DFT results

At the r²SCAN+rVV10 level, ordered W0.75Mo0.25Te0.5Se1.5 (space group P-6m2) shows an energy separation between the two highest valence bands of 0.61 eV.